Simulation summary

r2SCAN gives Y2PtCu3Al4 (P-4m2) an Al 3p electron count per atom (filled states) of 2.5 and an occupied Al 3p band center relative to the Fermi level of -2.94 eV. r2SCAN predicts that tetragonal YPt4Ga2 (#136) has a Ga 4p electron count per atom (filled states) of 2.3 and an occupied Ga 4p band center relative to the Fermi level of -4.16 eV.